{"compound": "NiRhTe4", "space_group": "No. 12", "method": "r²SCAN+rVV10", "Ni 3d PDOS per atom integrated over occupied states": 8.8, "Ni 3d-band center vs. EF (occupied states) [eV]": -2.49, "Rh 4d PDOS per atom integrated over occupied states": 8.4, "Rh 4d-band center vs. EF (occupied states) [eV]": -2.77, "Te 5s PDOS per atom integrated over occupied states": 1.9, "Te 5s-band center vs. EF (occupied states) [eV]": -11.66}
{"compound": "MgPd6Bi", "space_group": "No. 123", "method": "r2SCAN", "resistivity ρ at 300 K [uOhm cm]": 19.0}
{"compound": "Y2MgZrN", "space_group": "No. 123", "method": "r2SCAN", "resistivity × MFP, worst axis [×10⁻¹⁶ Ω m²]": 19.1}
{"compound": "Hg2NpO4", "space_group": "No. 2", "method": "r²SCAN+rVV10", "maximum local moment m_max [μB]": 0.98, "magnetisation μ0M [T]": 0.00, "energy change from FM to the most stable non-FM ordering [meV per magnetic atom]": -8}
{"compound": "C19H15O2P", "space_group": "No. 2", "method": "r²SCAN+rVV10", "E_form [eV/atom]": -0.09}
{"compound": "Sn4AsSeS2", "space_group": "No. 10", "system": "neutral S-site vacancy (site 1 of 2), 32-atom cell, from the pure elements", "method": "r2SCAN", "E_form [eV]": 1.33}
{"compound": "β-Ga2Se3", "space_group": "No. 9", "system": "at 300 K", "method": "r2SCAN", "lattice thermal conductivity along the a axis [W/(m·K)]": 5.6, "b-axis lattice thermal conductivity [W/(m·K)]": 4.4, "κ_lat (c axis) [W/(m·K)]": 6.2, "expt.": "Ga2Se3 (defect zinc blende, F-43m): thermal conductivity 0.51 W/(m K) (lattice part); Ga2Se3 (phase not stated): thermal conductivity 0.5 W/(m K) (298 K)"}
{"compound": "cubic Laves phase LaRu2", "method": "r2SCAN", "fractional change in magnetic moment per fractional change in volume": 9.36, "bulk modulus [GPa]": 139}
{"compound": "AlO", "space_group": "Imm2", "system": "-1% biaxial strain in the (010) plane", "method": "TASK", "hole effective mass (harmonic mean over directions) [m0]": 1.143}
{"compound": "CsCl-type ScRu", "method": "WC", "electronic density of states near the Fermi level (within about 0.4 eV) [states/eV per atom]": 0.913}
{"compound": "CoRh2Ga3", "space_group": "P4/mmm", "method": "r2SCAN", "volume-normalised absorption cross-section of a small spherical particle in water over 400–700 nm [μm²/μm³]": 16, "volume-normalised absorption cross-section of a small spherical particle in water over 700–1350 nm [μm²/μm³]": 6.5}
{"compound": "CH8N4O4Te", "space_group": "P-1", "system": "-1% biaxial strain in the (100) plane", "method": "SevenNet-0+D3(BJ) (machine-learned potential)", "strain-induced change in total energy [meV per atom]": 0.134, "mean biaxial stress (tension positive) [GPa]": -0.218}
{"compound": "InGa5Sb6", "space_group": "No. 146", "system": "-2% biaxial strain in the (0001) plane", "method": "r2SCAN", "volume per atom [Å³/atom]": 28.8}
{"compound": "Sr2Sn(Se4)(OH)6·6H2O(010) slab", "space_group": "No. 2", "system": "terminated by H over a half-occupied layer of O and H", "method": "r²SCAN+rVV10", "outward displacement of the outermost H atoms relative to the slab centre [Å]": 0.07}
{"compound": "CdSb-type ZnSb", "system": "Te-for-Sb substitution, in the growth that favours it most", "method": "r²SCAN with HSE06 band edges", "defect formation energy with EF halfway between the VBM and CBM [eV]": 1.19}
{"compound": "LiAu5", "space_group": "No. 65", "method": "r2SCAN", "density of states at the Fermi level [per eV per atom]": 0.25}